compound, symmetry, system, functional, total energy per atom referenced to zero strain [meV/atom], stress in shear [GPa]
Nb2Ni7, "C2/m, no. 12", sheared by +4.5% between the [100] and [010] axes, MACE-MPA-0 (machine-learned potential), 7.733, 4.443